Simulation summary

* HfZr4Ga (#123): GGA-PBEsol wavenumber of the lowest-lying optical phonon at the Brillouin zone centre (negative if imaginary) 51.45 cm-1, ab-plane electron-phonon resistivity at room temperature 41.50 μΩ cm, c-axis ρ_e-ph at room temperature 102.8 μΩ cm, λ 0.838, electronic mean free path ℓ at room temperature 2.375 nm
* RbMg4Sb3 (#123), neutral vacant antimony site (Va_{Sb}) (8-fold site), calculated in a cell of 32 atoms: HSE (remark: doubtful) net spin magnetic moment per cell 0.500 μB, largest atomic spin magnetic moment 0.007 μB
* TbBi2O4Cl (P4/mmm): r²SCAN elastic stiffness C11 181 GPa, elastic stiffness C12 95.8 GPa, elastic stiffness C13 31.7 GPa, elastic stiffness C33 90.3 GPa, elastic stiffness C44 22.5 GPa, elastic stiffness C66 90.6 GPa
* Ca2GeP2 (Cmc21), (100) surface, 3.8 Å film: HSE (remark: doubtful: it includes the strain energy of another functional's geometry) surface energy per unit area 0.60 J/m2
* Ag2ScInO4 (P-3m1), holes: r2SCAN+SOC (remark: The undoped crystal's own electrons and holes change the coefficient by 10 μV/K or more up to 10¹⁸ per cm³ at 900 K, and the second set's often at heavier doping and lower temperature too. Those values hang on the gap, and on giving electrons and holes the same relaxation time. r2SCAN usually makes a gap too narrow. HSE06 gives these bands a gap of 2.16 eV) thermoelectric power at room temperature and a carrier density of 1e+18 cm⁻³ 701 μV/K, thermoelectric power at room temperature and a carrier density of 1e+19 cm⁻³ 502 μV/K, thermoelectric power at room temperature and a carrier density of 1e+20 cm⁻³ 307 μV/K, thermoelectric power at room temperature and a carrier density of 1e+21 cm⁻³ 129 μV/K
* Mn2Os(CN)6 (#162): r²SCAN bulk modulus K 70 GPa
* double perovskite Ca2InNbO6: HSEsol formation energy from the elements -2.80 eV atom⁻¹
* AuIn5S8 (#216): HSE06+SOC undoped Seebeck coefficient at 600 K in the density-of-states scattering model -362 μV/K, undoped Seebeck coefficient at 900 K in the density-of-states scattering model -223 μV/K
* BaMg2InSn (#129): r²SCAN C_abs/V of a small sphere in water (400–700 nm) 12 μm²/μm³, C_abs/V of a small sphere in water (700–1350 nm) 8.3 μm²/μm³
* substitutional Sb on the N site at the Al0.25Ga0.75N/GaN(0001) interface, impurity sheet density 2.85×10¹⁴ cm⁻²: r²SCAN segregation energy from bulk GaN -0.03 eV, segregation energy from bulk Al0.25Ga0.75N -0.48 eV, partitioning energy (bulk Al0.25Ga0.75N minus bulk GaN) 0.46 eV, change in the band offsets of Al0.25Ga0.75N relative to GaN -0.14 eV
* Zr4MnNi (#97): r²SCAN normalized volume derivative of the magnetic moment, (V/M)(dM/dV) 1.96, bulk modulus −V(∂P/∂V) 103 GPa
* CdHg3H4Br4 (#1): MGGAC average electron effective mass 0.58 m₀
* 76.5SnO2·13In2O3·10.5Ga2O3 glass: r2SCAN+rVV10 (remark: a learned potential made the glass; this method failed its lab check; its conductivities tend to be low) Allen-Feldman thermal conductivity at 600 K 0.958 W/mK
* barium stannate (100) (Pm-3m) with a strontium hafnate (010) (Pnma) overlayer: r2SCAN+rVV10 work of separation W_sep 3.12 J/m2, shortest distance across the interface 2.02 Å, interface dipole -1.46 eV
* Mg2HgCdS4 (#82): DD-r2SCANH with spin-orbit coupling computed band-gap energy 3.35 eV
* Sc2PtAlS (P4/nmm): r²SCAN unscreened intraband plasma energy 4.03 eV, unscreened plasma energy (minimum over polarisation directions) 1.83 eV, lowest volume plasmon energy E_p 17.32 eV, plasmonic quality factor −ε_1/ε_2 at 633 nm 0.27, solar absorptance at zero transmittance 45 %, luminous transmittance of a 10 nm thick film 41 %
* monolayer α-In2Se3 (octahedral In down) on HfN(100): r2SCAN+rVV10 (remark: the sheet didn't stay whole) unrelaxed interfacial cleavage energy 2.65 J/m2, interfacial separation d_int 2.65 Å, contact work function 2.30 eV, vacuum level shift on adding the 2D layer 1.64 eV
* GaSeS (#53): GGA-PBEsol (remark: doubtful: it relaxed to a cell whose proportions differ from the given one's by over 8%) wavenumber of the lowest-lying optical phonon at the Brillouin zone centre (negative if imaginary) 48.87 cm-1, average high-frequency dielectric constant 8.499, zero-frequency electronic refractive index (directional average) 2.915
* Ga4SbAs3 (#215): r2SCAN+rVV10 and r2SCAN (remark: signs depend on the cell's orientation) piezoelectric coefficient e14 0.24 C/m2
* Ca4InSnP2 (Amm2): r2SCAN+rVV10 real part of the dielectric function at 633 nm 6.9, imaginary part of the dielectric function at 633 nm 10
* Hf2TeOH2Br2 (#6): rev-vdW-DF2 average electron effective mass 0.75 m₀
* SrPd2Al3 (#191): r²SCAN d_NN(Pd–Al) 2.63 Å, d_NN(Sr–Pd) 3.04 Å
* Gd2ZnO4 (C2/m): r²SCAN bulk modulus K 125 GPa
* BiScF6 (#148): r²SCAN ∂E_g/∂p -364 meV/GPa, computed derivative of the band gap with respect to ln V 1.40 eV, computed hydrostatic deformation potential of the lowest direct gap (dE/d ln V) 1.13 eV, bulk modulus −V(∂P/∂V) 3.9 GPa